ZnTe (No. 136) | r²SCAN+rVV10 | ⟨V_Bader⟩(Zn) 17.2 Å3 | ⟨V_Bader⟩(Te) 42.0 Å3
AcMg2TaN4 (No. 31) | DFT-r2SCAN | hole effective mass along a 0.66 m_e | hole effective mass along the b axis 3.7 m_e | mh* (∥ c) 13 m_e
Na5Ce3O8 (R-3m) | r²SCAN+U | ⟨V_Bader⟩(Na) 8.7 Å3 | ⟨V_Bader⟩(Ce) 16.5 Å3 | ⟨V_Bader⟩(O) 17.4 Å3
WSeS (No. 164) | r²SCAN+rVV10 | electron density-of-states effective mass 1.8 m_e | effective DOS Nc (T = 300 K) 6.1e+19 cm^-3 | energy of the next conduction band above the lowest one 0.59 eV | hole effective mass mh* 0.83 m_e | mdh* 0.84 m_e | valence-band effective DOS at room temperature 1.9e+19 cm^-3
rhombohedral Al4C3 (R-3m) | r²SCAN shifted to the HSE06 gap | refractive index n (λ → ∞) 2.61 | ε_inf 6.81 | refractive index n (λ = 589 nm) 2.73 | Δn (long-wavelength limit) 0.187 | optical birefringence at 589 nm 0.227 | photon energy at which the direct absorption coefficient reaches 1 μm⁻¹ 3.69 eV [experimental value: refractive index = 2.7 (hexagonal, at 589 nm)]
rock-salt BaTe | PBE0 | computed bandgap 2.98 eV
Cd5S2Te3 (Imm2), (100) surface, 8.8 Å film | DFT (LDA) (remark: doubtful: it includes the strain energy of another functional's geometry) | surface energy per unit area 0.36 J m-2
alpha-Na2MgPb | DFT-r2SCAN | Mg–Pb nearest-neighbor distance 2.94 angstrom | Na–Pb nearest-neighbor distance 3.35 angstrom
KBaAsO4 (Pnma), (001) surface | DFT-r2SCAN | surface energy per unit area 0.57 J m-2
Na5Hf2F13 (No. 12) | DFT-r2SCAN | E_hull 0.0 meV per atom | cohesive energy of the solid 5.08 eV/atom | crystal density 4.55 g/cm3 | ΔHf (incl. SOC) -3.604 eV/atom
V2Rh3In (P4/mmm) | DFT-r2SCAN | θCW 274 K
K2Hg7 (No. 164), (10-11) face, outermost layer a half layer of K, subsurface Hg | DFT-r2SCAN | surface energy per unit area 0.31 J m-2
glassy silicon boron magnesium oxynitride (Si0.63B0.21Mg0.16O1.219N0.344) | r²SCAN+rVV10 (remark: a learned potential made the glass) | harmonic phonon specific heat at 100 K 0.258 J/g·K | harmonic phonon specific heat at 150 K 0.419 J/g·K | harmonic phonon specific heat at 200 K 0.558 J/g·K | harmonic phonon specific heat at 250 K 0.676 J/g·K | harmonic phonon specific heat at room temperature 0.775 J/g·K | harmonic phonon specific heat at 400 K 0.925 J/g·K
CuNiCr4Se8 (No. 216), (110) face, outermost layer a half layer of Cr2Se4, subsurface CuNiCr2Se4 | DFT-r2SCAN | isotropic surface stress f (tensile positive) 0.1 N/m
TaMnNiPt (No. 47) | DFT-r2SCAN | shear modulus 115 GPa | modulus of elasticity in tension 293 GPa | Poisson ratio (ν) 0.27 | crystal density 14.7 g/cm3 | bulk modulus (K) 212 GPa | universal anisotropy index A^U 0.66
Ba2Ca2BiSbS (No. 107), (112) face, outermost layer a half layer of S, subsurface Sb, from the bulk band edges | DFT-HSE06 | surface ionization potential 4.24 eV
LaGaSe2 (No. 8) | DFT-HSE06 | computed bandgap 0.95 eV
ZrS3 on SnS2 | r²SCAN+rVV10 with HSE06 band edges | conduction-band offset (top layer minus the bottom layer) 0.287 eV
TlEu2Se3 (Immm) | r²SCAN+rVV10 | resistivity × MFP, worst axis 149 ×10⁻¹⁶ Ω m² | spin polarisation of the current -13 %
Ag3Ge5P6 (No. 217) | DFT-r2SCAN | heat of formation -0.05 eV/atom
Te4AsP3I4 (No. 156) | SCAN+rVV10 (remark: doubtful) | conduction-band effective mass 0.24 m_e
Sr4Cu2O7 (No. 14), electrons as charge carriers | HSE06 + spin-orbit coupling | maximum S²σ/τ at room temperature 8.6 ×10¹⁰ W/(m K² s) | maximum S²σ/τ at 600 K 9.3 ×10¹⁰ W/(m K² s) | maximum S²σ/τ at 900 K 7.8 ×10¹⁰ W/(m K² s)
Tb4CoFeAlCrO12 (No. 2) | DFT-HSE06 (remark: 4f levels left out) | computed minimum vertical gap between the valence and conduction bands 3.19 eV | computed Eg (with SOC) 3.14 eV
CrSbS3 (No. 11) | r²SCAN+rVV10 | energy cost of exfoliation per unit area (ΔE_exf) 17.6 meV/Å² | E_exfol/atom 42 meV per atom | exfoliation energy relative to a lower-energy bulk stacking 18.2 meV/Å²
YRu3Ga2 (P6/mmm) | r²SCAN + spin-orbit coupling | magnetocrystalline anisotropy constant 2.44 MJ/m³ | magnetic anisotropy energy (MAE) 0.52 meV per magnetic atom | anisotropy field Ba 22 T | hardness parameter κ 6.39 | upper limit of the energy product 15 kJ/m³ | total spin magnetisation (μ₀M_spin) 0.27 T
CaLaCuTeSe2 (No. 63) | r²SCAN+rVV10 | tellurium 5s band centre (filled states only, valence band top at zero) -10.90 eV | Te 5p orbital occupancy per atom 4.9 | tellurium 5p band centre (filled states only, valence band top at zero) -2.46 eV | Se 4p orbital occupancy per atom 4.9 | selenium 4p band centre (filled states only, valence band top at zero) -2.64 eV
olivine LiMgAsO4 | r²SCAN+U | crystal density 3.75 g/cm3
TiNbPd2 (No. 47) | DFT-r2SCAN | Drude plasma frequency 4.89 eV | square root of the mean-square Fermi velocity 4.47 ×10⁵ m/s | product of resistivity and mean free path 9.83 ×10⁻¹⁶ Ω m² | smallest principal plasma frequency 3.54 eV | maximum plasma frequency 5.67 eV | figure of merit ρλ along the optimal transport axis 7.34 ×10⁻¹⁶ Ω m²
LaAu2GaAl4 (No. 129) | DFT-r2SCAN | ε1 at 633 nm 3.9 | imaginary permittivity ε″ at 633 nm 16
Ta2Nb4W (No. 2) | DFT-r2SCAN | principal component of the electric field gradient at the tantalum site -3.88 ×10²¹ V/m² | Ta quadrupolar asymmetry parameter ηQ 0.91 | magnitude of CQ(Ta) 298 MHz | highest Ta NQR frequency 58.1 MHz | principal component of the electric field gradient at the tungsten site -5.74 ×10²¹ V/m² | W quadrupolar asymmetry parameter ηQ 0.94
BaIn4Bi2 (No. 136) | DFT-HSE06 | computed Eg (with SOC) 0.00 eV
Pd3Cu (P2/m) | DFT-r2SCAN | heat of formation -0.05 eV/atom